Calculated properties

| Crystal | Symmetry | Case | Method | Remark | Result |
|---|---|---|---|---|---|
| HfO2 | Pca21 | Ti–Al defect pair (Ti_Hf–Al_Hf) | HSE06 | the host may rearrange around Al_Hf–Ti_Hf(+1); shallow levels aren't counted | highest thermodynamically stable charge state 1 e |
| α-Al2O3 | R-3c | F on O's site next to interstitial H | HSE06 | a lower state of F_O–H_i(+3) may be missing; shallow levels aren't counted | highest thermodynamically stable charge state 3 e |
| GaAs | - | vacancy–O defect pair (V_As–O_As) | HSE06 | the host may rearrange around O_As–v_As(+2); O_As–v_As can rearrange into a lower defect; shallow levels aren't counted | highest thermodynamically stable charge state 2 e |
| beta-Ga2O3 | C2/m | Be on Ga's site next to N on O's site | HSE06 | Be_Ga–N_O(+6) has rearranged away from the named sites; the host may rearrange around Be_Ga–N_O(+6); Be_Ga–N_O(+6) may not be converged; shallow levels aren't counted | highest thermodynamically stable charge state 6 e |
| zinc-blende SiGe | - | F–vacancy defect pair (F_i–V_Si), an ordered alloy | HSE06 | v_Si–F_i(+1) can rearrange into a lower defect; shallow levels aren't counted | highest thermodynamically stable charge state 1 e |
| InGaZnO4 | P2/m | vacancy–Mg defect pair (V_Ga–Mg_Zn), an ordered alloy | HSE06 | the host may rearrange around Mg_Zn–v_Ga(0); shallow levels aren't counted | highest thermodynamically stable charge state 0 e |
| ZnSe | - | vacancy–In defect pair (V_Zn–In_Zn) | HSE06 | the host may rearrange around In_Zn–v_Zn(+1); shallow levels aren't counted | highest thermodynamically stable charge state 1 e |
| hexagonal GeO2 | - | Si–N defect pair (Si_Ge–N_O) | HSE06 | the host may rearrange around N_O–Si_Ge(+2); shallow levels aren't counted | highest thermodynamically stable charge state 2 e |
| molybdenite (MoS2) | P63/mmc | vacancy–Cl defect pair (V_Mo–Cl_S) | HSE06 | shallow levels aren't counted | highest thermodynamically stable charge state 0 e |
| CuAu-type InGaAs2 | - | vacancy–S defect pair (V_As–S_As), an ordered alloy | HSE06 | shallow levels aren't counted | highest thermodynamically stable charge state 2 e; lowest stable charge state q_min 0 e |
| 3C-SiC | F-43m | Cl on C's site | HSE06 | shallow levels aren't counted | highest thermodynamically stable charge state 3 e; lowest stable charge state q_min 1 e |
| ZrSiO4 | I41/amd | P on Si's site next to a vacancy of Si | HSE06 | the host may rearrange around P_Si–v_Si(+3); P_Si–v_Si(+3) has rearranged away from the named sites; P_Si–v_Si can rearrange into a lower defect; a lower state of P_Si–v_Si(+3) may be missing; shallow levels aren't counted | highest thermodynamically stable charge state 3 e |
| zinc-blende InP | F-43m | P on In's site next to Se on P's site | HSE06 | shallow levels aren't counted | highest thermodynamically stable charge state 2 e; lowest stable charge state q_min 1 e |
| Ge | - | C–C defect pair (C_Ge–C_Ge) | HSE06 | shallow levels aren't counted | highest thermodynamically stable charge state 0 e; lowest stable charge state q_min -3 e |
| cubic Sc2O3 | - | Mg replacing Sc | HSE06 | the host may rearrange around Mg_Sc(+1); shallow levels aren't counted | highest thermodynamically stable charge state 1 e |